Calculated properties

Formula	Method	Remark	Result
Pd₃Te₂(010) deposited on NbPd₃(001)	r2SCAN+rVV10	-	work of separation 3.33 J/m²; shortest distance across 2.74 Å; contact potential 0.0652 eV
SrCu₂O₂(100) deposited on YFeO₃(110)	r2SCAN+rVV10	-	work of separation 1.46 J/m²; shortest distance across 1.85 Å; interface dipole -1.25 eV
RuB₂(100) deposited on CuNbO₃(021)	r2SCAN+rVV10	this method failed a lab check: work of separation	work of separation 1.64 J/m²
Ca₃SiO(100) deposited on Mg₂Si(110), coincidence cell 2	r2SCAN+rVV10	-	work of separation 1.18 J/m²; shortest distance across 2.94 Å; interface dipole -1.48 eV